Calculations on a nearest-neighbor Be_Ga–Mg_Ga pair in gallium(III) nitride with HSE06 yield a pair binding energy (positive = bound) for (Be_Ga-Mg_Ga)[1-] formed from Be_Ga[0] + Mg_Ga[1-] of 0.08 eV and a pair binding energy (positive = bound) for (Be_Ga-Mg_Ga)[2-] formed from Be_Ga[1-] + Mg_Ga[1-] of -0.45 eV.
Calculations on Ba on Hf's site next to interstitial F in monoclinic HfO2 (P21/c) with r2SCAN (remark: Ba_Hf–F_i can rearrange into a lower defect; F_i can rearrange into a lower defect) yield a pair binding energy (positive = bound) for (Ba_Hf-F_i)[3-] formed from Ba_Hf[2-] + F_i[1-] of 0.54 eV.
With PBE0, we obtain for a nearest-neighbor Be_Ga–Zn_Ga pair in β-gallia (remark: the host may rearrange around Be_Ga–Zn_Ga(+2)) a pair binding energy (positive = bound) for (Be_Ga-Zn_Ga)[2+] formed from Be_Ga[1+] + Zn_Ga[1+] of 0.50 eV.
With HSE06, we obtain for Al on Si's site next to O on N's site in β-Si3N4 (P63/m) (remark: the host may rearrange around Al_Si–O_N(-2); the host may rearrange around O_N(-3); some electrons of O_N(-3) may be the host's own) a pair binding energy (positive = bound) for Fermi energy at the conduction band edge of -1.42 eV.
Calculations on a nearest-neighbor S_C–v_Si pair in 4H-carborundum with HSE06 (remark: S_C–v_Si can rearrange into a lower defect; v_Si(-4) may not be converged; v_Si can rearrange into a lower defect) yield a pair binding energy (positive = bound) for Fermi energy at the conduction band edge of 5.37 eV.
Calculations on C on O's site next to C on O's site in monoclinic ZrO2 (P21/c) with HSE06 (remark: a level of C_O–C_O may be missing) yield a pair binding energy (positive = bound) for (C_O-C_O)[4+] formed from C_O[1+] + C_O[3+] of 4.73 eV, a pair binding energy (positive = bound) for (C_O-C_O)[2+] formed from C_O[1+] + C_O[1+] of 5.89 eV, a pair binding energy (positive = bound) for (C_O-C_O)[1+] formed from C_O[2-] + C_O[3+] of 5.26 eV, a pair binding energy (positive = bound) for (C_O-C_O)[0] formed from C_O[2-] + C_O[2+] of 4.71 eV, a pair binding energy (positive = bound) for (C_O-C_O)[2-] formed from C_O[2-] + C_O[0] of 2.44 eV and a pair binding energy (positive = bound) for (C_O-C_O)[4-] formed from C_O[2-] + C_O[2-] of -0.90 eV.
With PBE0, we obtain for a nearest-neighbor Mg_B–Mg_B pair in hexagonal boron nitride (remark: Mg_B–Mg_B(+2) can rearrange into a lower defect; the host may rearrange around Mg_B–Mg_B(+2); Mg_B–Mg_B can rearrange into a lower defect) a pair binding energy (positive = bound) for (Mg_B-Mg_B)[2+] formed from Mg_B[1+] + Mg_B[1+] of 1.98 eV.
With PBE0, we obtain for Mg on Al's site next to S on N's site in wurtzite AlN (P63mc) a pair binding energy (positive = bound) for (Mg_Al-S_N)[1+] formed from Mg_Al[0] + S_N[1+] of 0.35 eV and a pair binding energy (positive = bound) for (Mg_Al-S_N)[0] formed from Mg_Al[1-] + S_N[1+] of 0.74 eV.
Calculations on a nearest-neighbor N_O–Zr_Si pair in alpha-quartz silicon dioxide (#154) with PBE0 yield a pair binding energy (positive = bound) for (N_O-Zr_Si)[1+] formed from N_O[1+] + Zr_Si[0] of 0.12 eV, a pair binding energy (positive = bound) for (N_O-Zr_Si)[0] formed from N_O[0] + Zr_Si[0] of -0.34 eV and a pair binding energy (positive = bound) for (N_O-Zr_Si)[1-] formed from N_O[1-] + Zr_Si[0] of -0.16 eV.
Calculations on a nearest-neighbor N_O–Sb_Sn pair in tetragonal rutile stannic oxide with PBE0 yield a pair binding energy (positive = bound) for (N_O-Sb_Sn)[1+] formed from N_O[0] + Sb_Sn[1+] of 0.09 eV and a pair binding energy (positive = bound) for (N_O-Sb_Sn)[0] formed from N_O[1-] + Sb_Sn[1+] of 0.82 eV.
With PBE0, we obtain for Si on In's site next to a vacancy of O in bixbyite In2O3 (Ia-3) a pair binding energy (positive = bound) for (Si_In-v_O)[3+] formed from Si_In[1+] + v_O[2+] of 0.58 eV.
With HSE06, we obtain for a nearest-neighbor v_N–H_i pair in sinoite (disilicon dinitride oxide) (remark: v_N–H_i can rearrange into a lower defect; v_N(+3) can rearrange into a lower defect; v_N can rearrange into a lower defect) a pair binding energy (positive = bound) for Fermi energy at the valence band edge of -0.99 eV.
Calculations on C on O's site next to interstitial Cu in α-Al2O3 (R-3c) with PBE0 (remark: the host may rearrange around C_O–Cu_i(+3); a level of C_O–Cu_i may be missing) yield a pair binding energy (positive = bound) for (C_O-Cu_i)[3+] formed from C_O[2+] + Cu_i[1+] of 0.92 eV.
Calculations on C on Si's site next to a vacancy of Ge in zinc-blende SiGe (F-43m) (an ordered alloy) with r2SCAN (remark: C_Si–v_Ge(-2) can rearrange into a lower defect; C_Si(0) can rearrange into a lower defect; v_Ge(-2) can rearrange into a lower defect) yield a pair binding energy (positive = bound) for (C_Si-v_Ge)[2-] formed from C_Si[0] + v_Ge[2-] of 0.37 eV.
Calculations on a nearest-neighbor As_Ga–O_As pair in gallium(III) arsenide with HSE06 (remark: the host may rearrange around O_As(-1)) yield a pair binding energy (positive = bound) for Fermi energy at the conduction band edge of 1.52 eV.